Computed values

DFT-PBEsol run on Sr-Zn compound Sr2Zn3 (Cmcm, orthorhombic) finished: total magnetic moment per formula unit = 0.00 μB
DFT-HSE06 run on Lu2NiO4 (lutetium nickel oxide) (Fmmm, orthorhombic) finished: total magnetic moment per formula unit = 0.00 μB
PBEsol+SOC run on W2FeB2 (tungsten iron boride) (P4/mbm, tetragonal) (remark: other calculations of this phase find no net moment) finished: total magnetic moment per formula unit = 1.68 μB
DFT-r2SCAN run on PbLi2GeS4 (Cmmm, orthorhombic) finished: total magnetic moment per formula unit = 0.00 μB
r²SCAN+U run on Li3UF6 (lithium uranium fluoride) (P21/m, monoclinic) (remark: the magnetic order is undecided) finished: total magnetic moment per formula unit = 3.0 μB
r²SCAN+rVV10 run on CsRbInSb2 (cesium rubidium indium antimonide) (Pnma, orthorhombic) finished: total magnetic moment per formula unit = 0.00 μB
DFT-r2SCAN run on ZnAl2S4 (zinc aluminum sulfide) (I-4, tetragonal) finished: total magnetic moment per formula unit = 0.00 μB
r²SCAN+rVV10 run on BiAcO2Te (I4mm, tetragonal) finished: total magnetic moment per formula unit = 0.00 μB